r2SCAN+U predicts that CoCrF5 [C2/c] has a crystallographic density Dx of 4.07 g/cc and a decomposition energy ΔEd (compound minus competing phases) of 55 meV per atom.